Simulation summary

Q: What does r²SCAN, for its lowest face give for cementite-type Co3C?
A: The E_surf is 1.98 J m-2 and the work function is 5.06 eV.